DFT results

With r2SCAN shifted to the HSE06 gap + spin-orbit coupling, we obtain for bismuth ruthenium oxide (Bi12RuO20) [I23] a direct absorption coefficient at 589 nm of 11 per μm and a limiting efficiency of a 0.5-micrometre-thick solar cell based on the direct absorption spectrum of 25.8 %.
With DFT-r2SCAN, we obtain for palladium chromium selenide (Pd2CrSe4) [P4122] a number of 4d electrons per palladium atom in filled states of 8.9, an occupied Pd 4d band centre relative to EF of -3.21 eV, a number of 3d electrons per chromium atom in filled states of 4.8, an occupied Cr 3d band centre relative to EF of -2.24 eV, a number of 4p electrons per selenium atom in filled states of 4.4 and an occupied Se 4p band centre relative to EF of -3.52 eV.
Calculations on melt-quenched amorphous 91.9GeO2-5.4Al2O3-2.7La2O3 (mol%) with r2SCAN+rVV10 (remark: a learned potential made the glass) yield a ⟨Z*⟩ of Al of 2.83 e, a ⟨Z*⟩ of Ge of 3.34 e, a ⟨Z*⟩ of La of 4.02 e and a ⟨Z*⟩ of O of -1.72 e.
Calculations on a neutral Cu vacancy (VCu) (site 4 of 5) in Cu-Zn-In compound Cu14ZnIn [P4/mmm] (vs. pure elements, 32 atoms/cell) with DFT-PBEsol yield a formation energy E_f of 1.37 eV.
With DFT-r2SCAN, we obtain for SrAg2GeS4 [I222] an electron–LO-phonon coupling constant αe of 1.15, an electron polaron binding energy Ep of 27 meV, an electron polaron effective mass of 0.33 m₀, an αh of 1.49, a h⁺ polaron binding energy of 35 meV and a polaron mass for holes of 0.59 m₀.
With DFT-r2SCAN, we obtain for the (111) facet of barium lanthanum oxide (BaLa2O4) [Fd-3m] (remark: perhaps lowered by a distortion) a surface energy of 0.87 J/m².
Calculations on a Cu2MgSiSe4 (010)/BaSnO3 (100) stack with r2SCAN+rVV10 with HSE06 band edges yield a valence band offset of the film with respect to the substrate of 1.55 eV and a conduction band offset of the film with respect to the substrate of 1.08 eV.
With r2SCAN + spin-orbit coupling, we obtain for actinium bismuth oxide (AcBiO4) [I41/a] a spin splitting ΔEVB of 0.00 meV, a valence-band spin-splitting coefficient α of 0.00 eV Å, a SOC-induced conduction-band spin splitting of 0.00 meV and a k-linear conduction-band spin-splitting coefficient of 0.00 eV Å.
With DFT-HSE06, we obtain for rubidium lead molybdenum fluoride (RbPbMoF6) [Imma] a computed Eg (direct) of 3.22 eV.
With r2SCAN, against HSE06's band edges, we obtain for a Cl interstitial defect (Cl_{i}) in LuSc2SbO7 [Cmcm] a donor ionisation energy (EC − ED) of 3.51 eV, an acceptor level position above Ev of 1.76 eV and a depth of the defect's deepest level from the nearer band edge of 1.76 eV.
With r2SCAN+U, we obtain for strontium tungsten fluoride (SrWF6) [P-1] a F a-axis RMS displacement at 298 K of 0.145 Å, a F rms displacement from equilibrium along b, ⟨u_b²⟩^(1/2), at 298 K of 0.140 Å and an rms displacement of F along c at 298 K of 0.149 Å.
Calculations on melt-quenched amorphous Si0.73Mg0.27O0.356N0.916 with DFT-r2SCAN (remark: a learned potential made the glass) yield a static dielectric constant of 9.298.
Calculations on beryllium zinc tin arsenide (BeZnSn2As4) [I-4] with r2SCAN shifted to the HSE06 gap yield a refractive index in the long-wavelength limit of 3.40, an ion-clamped dielectric constant of 11.5, a refractive index at 589 nm of 4.16, a birefringence in the long-wavelength limit of 0.087, a birefringence at 589 nm of 0.094 and a photon energy at which the direct absorption coefficient reaches 1 μm⁻¹ of 1.25 eV.
Calculations on sodium barium plutonium chloride (Na2BaPuCl8) [P2/m] with r2SCAN+U yield a magnetic moment per atom of 0.33 μB/atom.
Calculations on the Hf-Nb-V compound HfNbV4 [F-43m] with DFT-r2SCAN yield a cell volume per atom of 15.6 Å³/atom.
Calculations on lanthanum scandium germanide (La2ScGe2) [P4/mbm] with DFT-r2SCAN yield a magnetic moment per atom of 0.11 μB/atom.